Simulation summary

* PtGaF6 [P-1]: DFT (r2SCAN) net magnetization 0.00 μB per atom
* InAlTe3 [Cc]: r2SCAN+rVV10 elastic constant C44 16.9 GPa, elastic constant C55 11.3 GPa, elastic constant C66 18.9 GPa, elastic constant C15 5.2 GPa, elastic constant C25 -6.2 GPa, elastic constant C35 -4.3 GPa
* tetragonal TaIr2 [I4_1/amd]: DFT (r2SCAN) incompressibility 324 GPa
* orthorhombic HoPtAl [Pnma], (100) surface plane, Ho-terminated, with Al beneath: DFT (r2SCAN) surface energy per unit area 1.51 J m-2
* tetragonal V3CoNi2 [P4/mmm], (110) surface plane, 7.1 Å thick layer: OFR2 work function φ 4.38 eV
* CrRuF6 [R-3]: r2SCAN+U incompressibility 49 GPa
* orthorhombic tin monosulfide [Cmc2_1], holes: HSE06+SOC 900 K Seebeck coefficient when doped to 1e+18 carriers per cubic centimeter 619 μV/K, 900 K Seebeck coefficient when doped to 1e+19 carriers per cubic centimeter 422 μV/K, 900 K Seebeck coefficient when doped to 1e+20 carriers per cubic centimeter 242 μV/K, 900 K Seebeck coefficient when doped to 1e+21 carriers per cubic centimeter 120 μV/K
* monoclinic Li4Ni3SnO8 [C2/m]: r2SCAN+U hole mass 13° off the bc-plane normal 0.99 m₀, hole effective mass along [010] 2.2 m₀, effective mass of holes at 13° to the c-axis 2.8 m₀
* orthorhombic Ba2Ti2Fe2As4O [Fmmm]: PBEsol+DMFT maximum dynamically screened moment of a d shell in the paramagnetic state 0.481 μB, largest instantaneous d-shell magnetic moment 1.859 μB
* wurtzite zinc oxide, H interstitial migration, 1+ charge state: DFT (r2SCAN) ΔEm for 3D migration 0.71 eV
* cubic ZrAuIn [F-43m], C substitutional on In: r2SCAN with HSE06 band edges ZPL energy for electron capture by the +1 charge state 0.35 eV, dFC (electron capture, initial charge state +1) 0.08 eV, PL peak position for radiative electron capture by the +1 charge state 0.27 eV, FWHM at 300 K of the luminescence from electron capture by a centre of charge +1 0.15 eV
* a-Zr80Cu20: DFT (r2SCAN) (remark: a learned potential made the glass; this method failed its lab check) κe + κL at 100 K 2.05 W m⁻¹ K⁻¹, κe + κL at 150 K 2.89 W m⁻¹ K⁻¹, κe + κL at 200 K 3.71 W m⁻¹ K⁻¹, κe + κL at 250 K 4.51 W m⁻¹ K⁻¹, κe + κL at 400 K 6.94 W m⁻¹ K⁻¹, κe + κL at 500 K 8.56 W m⁻¹ K⁻¹
* rhombohedral Tl2HgNpI6 [R3]: r2SCAN+rVV10 distance to the convex hull 123 meV per atom, energy of cohesion 2.70 eV/atom, ρ_calc 5.73 g/cc, formation enthalpy with spin-orbit coupling -0.739 eV/atom
* trigonal BaNi6B4 [P-3m1], neutral vacant Ba site, μ_Ba at the Ba-rich limit: DFT (r2SCAN) (remark: Another defect let the crystal relax to a form that is 40 meV per atom lower, so the crystal is unstable at 0 K, and these numbers are for the undistorted form) defect formation enthalpy ΔHf 3.29 eV
* Ta2VF12 [P-1], (011) surface, ending in F over F and F, from the bulk band edges: r2SCAN+U+rVV10 valence band maximum below the vacuum level 6.22 eV
* tetragonal K3OBr [P4/mbm], (100) surface plane, 18.2 Å thick layer: hybrid DFT (HSE06) calculated band gap 1.51 eV
* orthorhombic Nb4N3 [Cmmm]: DFT (PBEsol) incompressibility 304 GPa
* rhombohedral silver trifluoromethanesulfonate [R-3], holes: r2SCAN+SOC maximum PF/τ at 300 K 10 ×10¹⁰ W/(m K² s), maximum PF/τ at 600 K 15 ×10¹⁰ W/(m K² s), maximum PF/τ at 900 K 15 ×10¹⁰ W/(m K² s)
* monoclinic TlPu(AsO4)2 [C2/m]: r2SCAN+U per-atom electron population of the occupied Tl(6s) states 1.9, centroid of the occupied Tl 6s PDOS (E_VBM = 0) -1.84 eV, per-atom electron population of the occupied Tl(6p) states 0.4, centroid of the occupied Tl 6p PDOS (E_VBM = 0) -2.31 eV, per-atom electron population of the occupied Pu(6d) states 1.5, centroid of the occupied Pu 6d PDOS (E_VBM = 0) -3.89 eV
* monoclinic Sc3ZrRh [C2/m]: DFT (r2SCAN) elastic constant C44 45.3 GPa, elastic constant C55 42.1 GPa, elastic constant C66 35.9 GPa, elastic constant C15 -4.6 GPa, elastic constant C25 -7.4 GPa, elastic constant C35 9.3 GPa
* monoclinic ScBiSe3 [P2_1/m]: hybrid DFT (HSE06) wavenumber of the lowest-lying optical phonon at the Brillouin zone centre (negative if imaginary) 37.08 cm⁻¹
* CsRbSiTeSeS [C2/m]: r2SCAN+rVV10 centroid of the occupied Te 5s PDOS (E_VBM = 0) -9.75 eV, per-atom electron population of the occupied Te(5p) states 4.8, centroid of the occupied Te 5p PDOS (E_VBM = 0) -0.96 eV, per-atom electron population of the occupied Se(4p) states 4.9, centroid of the occupied Se 4p PDOS (E_VBM = 0) -1.56 eV, per-atom electron population of the occupied S(3p) states 4.7
* tetragonal Y5Ir4Ge10 [P4/mbm]: DFT (r2SCAN) ρ_calc 8.86 g/cc, energy relative to competing phases 4 meV per atom, energy of cohesion 5.47 eV/atom, electronic DOS g(EF) 0.35 per eV per atom
* tetragonal K2MgGeTe4 [I-42m]: r2SCAN+rVV10 shifted to the HSE06 gap calculated offset of the absorption onset above the band gap 0.84 eV, photon energy at which the direct absorption coefficient reaches 10 μm⁻¹ 2.54 eV, optical absorption coefficient for vertical transitions at a wavelength of 589 nm 0.73 per μm, ideal PCE at 0.5 μm absorber thickness (direct transitions only) 12.7 %
* Co3P [Pnma], (110) surface: DFT (r2SCAN) work function φ 4.74 eV
* Cs2WO2S2 [C2/c]: DFT (PBEsol) Debye temperature ΘD from the average sound velocity 121.3 K
* hexagonal La3RhPd2In3 [P-62m]: DFT (r2SCAN) (remark: metallic, and in good metals electrons carry most of the heat) K/G 3.61, vl 3.69 km/s, sound velocity vT (shear mode) 1.66 km/s, average elastic wave velocity vm 1.87 km/s, T_Debye 194 K, minimum lattice contribution to the thermal conductivity 0.47 W m⁻¹ K⁻¹
* tetragonal La2Cu3InGe4 [P-4m2]: DFT (r2SCAN) per-atom electron population of the occupied La(5d) states 2.2, normalized first moment of the occupied La 5d projected density of states about EF -3.03 eV, per-atom electron population of the occupied La(4f) states 0.2, normalized first moment of the occupied La 4f projected density of states about EF -1.88 eV, per-atom electron population of the occupied Cu(3d) states 9.7, normalized first moment of the occupied Cu 3d projected density of states about EF -3.59 eV
* trigonal RbFeO6I [P312], pressure: 20 GPa: revPBE0 maximum local spin moment 1.847 μB
* monoclinic NbVO4 [P2/c]: r2SCAN+U vibrational contribution to the free energy at 50 K 71 meV per atom, vibrational contribution to the free energy at 100 K 70 meV per atom, vibrational contribution to the free energy at 200 K 64 meV per atom, vibrational contribution to the free energy at 298 K 50 meV per atom, vibrational contribution to the free energy at 600 K -26 meV per atom, vibrational contribution to the free energy at 1000 K -183 meV per atom
* monoclinic Cu2Ni3S4 [C2]: r2SCAN+rVV10 (remark: the magnetic order is undecided) net magnetization 0.00 μB per atom
* monoclinic Pa2H4Te3 [C2/m]: DFT (r2SCAN) formation energy per atom -0.67 eV/atom